Calculated properties

HSE06 gives the Cd 3d5/2 core level of orthorhombic CdP2 a VBM-referenced binding energy (BE) of 401.95 eV. HSE06 with spin–orbit coupling gives the junction between InxAl1−xP (x = 0.5) and AlAs grown on GaAs(001) a conduction band offset ΔEc (positive if lower in In0.5Al0.5P) of -0.011 eV, a valence band offset ΔEv (positive if lower in AlAs) of -0.217 eV, a theoretical energy gap of In0.5Al0.5P of 2.199 eV and a theoretical energy gap of AlAs of 1.971 eV. HSE06 gives a Te atom occupying a Sb lattice site complexed with a Sb vacancy defect (TeSb–VSb) in GaSb (remark: the host may rearrange around Te_Sb–v_Sb(+2); Te_Sb–v_Sb can rearrange into a lower defect; shallow levels aren't counted) a highest charge state in which the defect is stable of 2 e. r2SCAN predicts that monoclinic Na3Sr(CO3)(PO4) in P2_1 has an average Bader volume of Na of 8.7 Å³, an average Bader volume of Sr of 16.3 Å³, an average Bader volume of C of 3.5 Å³, an average Bader volume of P of 2.8 Å³ and an average Bader volume of O of 16.6 Å³. r2SCAN+rVV10 gives rhombohedral Sr2RhGa in R3m a ħω_p (intraband, unscreened) of 3.81 eV, a smallest eigenvalue of the unscreened plasma frequency tensor of 3.04 eV, an energy of the lowest-lying plasmon of 5.28 eV, a −ε1/ε2 at 633 nm of 0.35, a solar-weighted absorptance of an optically thick sample of 42 % and a fraction of daylight transmitted by a 10-nm-thick film of 42 %. r2SCAN+rVV10 gives amorphous Si-Sr-O-N (cation ratio Si:Sr = 62:38, N/(N+O) = 0.37) (remark: a learned potential made the glass) a material density of 3.58 g/cm^3. r2SCAN gives orthorhombic La3Co3Ga in Cmcm an E_f of -0.15 eV atom⁻¹. r2SCAN predicts that cubic LaCu4Au in F-43m has an Im ε_inter at ħω = 0.5 eV of 129, an Im ε_inter at ħω = 0.75 eV of 42, an Im ε_inter at ħω = 1 eV of 24, an Im ε_inter at ħω = 1.25 eV of 7.9, an Im ε_inter at ħω = 1.5 eV of 5.3 and an Im ε_inter at ħω = 2 eV of 22. PET-MAD-S 1.6 (machine-learned potential) gives tetragonal V3Cu2 in I4/mmm (remark: without LO-TO splitting) a maximum zone-center phonon frequency (no LO-TO splitting) of 318 cm^-1. r2SCAN gives monoclinic Mg2HfTiN4 in P2/m a bulk modulus of 206 GPa. r2SCAN gives orthorhombic LaIrO3 in Pnma a B/G of 3.69, a speed of sound (longitudinal) of 5.27 km/s, a S-wave velocity VS of 2.35 km/s, an average elastic wave velocity vm of 2.65 km/s, a Debye temperature (ΘD) of 338 K and a minimum lattice thermal conductivity of 1.0 W/m·K. r2SCAN+rVV10 gives orthorhombic SnClF in Pnma a Sn 5s orbital occupancy per atom of 1.8, a DOS-weighted average of E − E_VBM over occupied Sn 5s states of -3.59 eV, a Sn 5p orbital occupancy per atom of 1.0, a DOS-weighted average of E − E_VBM over occupied Sn 5p states of -2.93 eV, a Cl 3p orbital occupancy per atom of 5.4 and a DOS-weighted average of E − E_VBM over occupied Cl 3p states of -2.02 eV. r2SCAN gives NaAgV2O4F4 in P2/c an average Bader volume of Na of 8.2 Å³, an average Bader volume of Ag of 16.5 Å³, an average Bader volume of V of 6.5 Å³, an average Bader volume of O of 13.2 Å³ and an average Bader volume of F of 14.3 Å³. r2SCAN predicts that tetragonal AgZn2AlSe4 in I-42m has a dE_g/dP of 61.8 meV/GPa, a theoretical V(dE_g/dV) of -3.88 eV, a theoretical aV (lowest direct gap) of -3.88 eV and a modulus of hydrostatic compression of 62.8 GPa. r2SCAN predicts that rhombohedral CaY2Zn9 in R-3m has a lightness (L*) of 77, a CIE a* of 13, a yellowness (b*) of 5 and a C*ab of 14. r2SCAN gives monoclinic KNpN2 in C2/m an average Bader volume of K of 19.7 Å³, an average Bader volume of Np of 17.6 Å³ and an average Bader volume of N of 16.4 Å³.